vanadium molybdenum telluride (VMoTe₄) in Cm / r2SCAN+rVV10 / partial DOS of V 3d states at EF per eV and V atom: 0.52 / partial DOS of Mo 4d states at EF per eV and Mo atom: 0.48 / partial DOS of Te 5s states at EF per eV and Te atom: 0.010 / partial DOS of Te 5p states at EF per eV and Te atom: 0.20
LaPdAu2 in Pmmn / DFT-r2SCAN / ε2 at 3 eV excluding the intraband (Drude) term: 11 / ε2 at 5 eV excluding the intraband (Drude) term: 8.6